DFT results

With G0W0+BSE, we obtain for trigonal CsGeSbI6 (space group P312) a binding energy E_bind of the lowest momentum-direct exciton of 0.793 eV, an excitation energy of the lowest-lying bright excitonic state of 3.093 eV and a refractive index n at 589 nm with electron-hole interaction of 2.431.

Calculations on trigonal Ba2V2F11 (space group P3_2) with r²SCAN+U yield an energy above the hull (EAH) of 105 meV per atom and a calculated density of 3.65 g/cm³.